Zr4ZnSnC2 (P-6m2) by MACE-MPA-0 (machine-learned potential) => shear modulus (Hill average) 67.63 GPa, Young's modulus (Hill average) 170.6 GPa, elastic constant C11 240.7 GPa, elastic constant C12 97.14 GPa, elastic constant C13 61.81 GPa, elastic constant C33 173.0 GPa